With EAM (force field), we obtain for Mo₂Ti (Fd-3m) a conventional cell volume of 421.9 Å³, a number of formula units Z of 8 and a volume per atom of 17.58 Å³.

With SevenNet-l3i5+D3(BJ) (machine-learned potential), we obtain for Ga2SeS (R3m) a unit cell volume (hexagonal axes) of 277.1 Å³ and a number of atoms in the cell of 12.

With r²SCAN, we obtain for Sn₂PtNiCe₂ (Pmc2₁) a unit cell volume of 271.3 Å³, a number of atoms in the cell of 12 and a volume per atom of 22.61 Å³.

Calculations on ThSi2-type YSi₂ with GGA-PBEsol yield a volume of the conventional unit cell of 224.4 Å³, a number of atoms in the cell of 12 and a volume per atom of 18.70 Å³.

Calculations on NbAs (I4₁md) with SCAN yield a volume of the unit cell (Z = 4) of 139.9 Å³.

With LDA, we obtain for Mn₇VN₂ (P4/mmm) (remark: doubtful) a volume of the unit cell of 98.90 Å³, a number of atoms in the cell of 10 and a volume per atom of 9.890 Å³.

With r2SCAN+rVV10, we obtain for Sn₂AgZr (P4/mmm) a cell volume of 84.46 Å³ and a number of atoms in the cell of 4.

With r2SCAN+rVV10, we obtain for Bi₃LaS₆ (P2₁/m) a cell volume V of 519.2 Å³ and a number of atoms in the cell of 20.

Calculations on Ti₅C₃As₂ (R-3m) with r²SCAN yield a volume of the conventional unit cell (hexagonal axes, Z = 3) of 378.0 Å³.

Calculations on NiPdSi₂ (Pm) with MACE-MPA-0 (machine-learned potential) yield a volume of the conventional unit cell (16 atoms) of 214.8 Å³.

Calculations on PbV2O6 (C2/m) with r²SCAN yield a unit cell volume of 274.7 Å³ and a number of formula units Z of 2.

Calculations on HfTa3P4 (Pm-3m) with r2SCAN-L yield a cell volume V of 132.5 Å³ and a number of formula units Z of 1.

Calculations on Au₂HgS₂ (Cmce) with r2SCAN+rVV10 yield a unit cell volume (20 atoms) of 477.2 Å³.

With PET-MAD-S 1.6 (machine-learned potential), we obtain for Mo3N2 (R3m) a volume of the conventional unit cell (hexagonal axes, 15 atoms) of 168.0 Å³.

Calculations on MoZrGe (Pnma) with GGA-PBEsol yield a unit cell volume (12 atoms) of 205.0 Å³.

Calculations on AgNa₅Te₃ (P3m1) with r2SCAN+rVV10 yield a cell volume V of 267.5 Å³ and a number of formula units Z of 1.

With PET-OMAD-S (machine-learned potential), we obtain for Si₂SO₃ (C2) a volume of the conventional unit cell of 200.0 Å³, a number of formula units Z of 2 and a volume per atom of 16.66 Å³.

Calculations on WPaRb₂O₆ (I4/mmm) with r2SCAN+U yield a unit-cell volume of 296.6 Å³, a number of atoms in the cell of 20 and a volume per atom of 14.83 Å³.

Calculations on Cr3Nb3Si2 (R32) with MACE-MPA-0 (machine-learned potential) yield a volume of the conventional unit cell (hexagonal axes, Z = 3) of 339.7 Å³ and a volume per atom of 14.16 Å³.

With PET-OMat-S (machine-learned potential), we obtain for Co₂Ti₃ZrGe₂ (Pm) a unit cell volume of 125.6 Å³ and a number of formula units Z of 1.

With r2SCAN+rVV10, we obtain for In2ThSe3 (C2/m) a unit cell volume (24 atoms) of 734.9 Å³ and a volume per atom of 30.62 Å³.

Calculations on tetragonal BiOBr (P4/nmm) with r2SCAN+rVV10 yield a cell volume (6 atoms) of 125.2 Å³.

Calculations on Rb2PtO2 (Immm) with GGA-PBEsol yield a unit cell volume (Z = 2) of 177.7 Å³.

Calculations on ordered ScSbSe₀.₅Te₂.₅ (R3m) with SevenNet-0+D3(BJ) (machine-learned potential) yield a unit cell volume (hexagonal axes, 30 atoms) of 870.1 Å³ and a volume per atom of 29.00 Å³.